DFT results

CoCu (space group Pm-3m) | PET-OMat-S (machine-learned potential) | cell volume: 22.66 Å³ | number of atoms in the cell: 2 | volume per atom: 11.33 Å³
double perovskite Ba2ZnWO6 | DFT (PBEsol) | volume of the unit cell: 529.5 Å³ | number of formula units Z: 4
Al2PAs (space group P-4m2) | DFT (PBE) | unit-cell volume (4 atoms): 88.85 Å³
BiIn2Se4I (space group Pnma) | r²SCAN+rVV10 | unit cell volume: 945.6 Å³ | number of atoms in the cell: 32 | volume per atom: 29.55 Å³
CaCo2Ge2 (space group Fmmm) | MACE-MPA-0 (machine-learned potential) | conventional cell volume (Z = 4): 326.9 Å³ | volume per atom: 16.35 Å³
Sc3InO (space group Pm-3m) | vdW-DF2 | unit cell volume: 93.37 Å³ | number of atoms in the cell: 5 | volume per atom: 18.67 Å³
YMnO3 (space group P21/m) | r²SCAN+U | unit cell volume: 127.0 Å³ | number of atoms in the cell: 10 | volume per atom: 12.70 Å³
HfZr2Ni2Pd2As4 (space group Pm) | r2SCAN meta-GGA | conventional cell volume: 188.1 Å³ | number of formula units Z: 1
MgCd3S3Se (space group Pm) | DFT-LDA | unit cell volume (8 atoms): 195.4 Å³
C2N2S2 (space group C2) | r²SCAN+D4 | unit cell volume: 232.2 Å³ | number of formula units Z: 2
B1 SrO | DFT-LDA | volume of the unit cell: 130.8 Å³ | number of formula units Z: 4
Bi2AsS2 (space group C2/m) | r²SCAN+rVV10 | volume of the unit cell: 514.4 Å³ | number of atoms in the cell: 20